DFT-HSE06 run on CoZnK2F6 (space group P4/mmm) finished: magnitude of the largest Co magnetic moment within atomic spheres = 2.64 Bohr magnetons
DFT-HSE06 run on Cu6Y2Sr2Ba2O13 (space group Fmm2) finished: magnitude of the largest Cu magnetic moment within atomic spheres = 0.68 Bohr magnetons
DFT-HSE06 run on WTa3Se2S6 (space group Imm2) finished: magnitude of the largest Ta magnetic moment within atomic spheres = 0.37 Bohr magnetons
DFT-HSE06 run on PtFeBiO6 (space group P-31c) finished: magnitude of the largest Fe magnetic moment within atomic spheres = 3.97 Bohr magnetons